DFT results

When ruthenium-99 Mössbauer spectra of IrRu2V (P1, #1) is calculated with r2SCAN, the average isomer shift relative to Ru metal is 0.01 mm/s.

When ruthenium-99 Mössbauer spectra of Ru6MgSi5 (Immm, #71) is calculated with r2SCAN, the average isomer shift relative to Ru metal is -0.44 mm/s.

When ruthenium-99 Mössbauer spectra of Ru6YP4 (P-6m2, #187) is calculated with r2SCAN, the average isomer shift relative to Ru metal is -0.44 mm/s.

We ran r2SCAN on the 99Ru Mössbauer spectrum of Y2Ru3RhSi4 (P-4m2) and found that its average isomer shift relative to Ru metal is -0.29 mm/s.

We ran r2SCAN on ruthenium-99 Mössbauer spectra of Ru5Nb2SiB2 (P4/mbm, #127) and found that its average isomer shift relative to Ru metal is -0.20 mm/s.

We ran r2SCAN on ruthenium-99 Mössbauer spectra of GaRu6Nb5 (C2/m, #12) and found that its average isomer shift relative to Ru metal is -0.09 mm/s.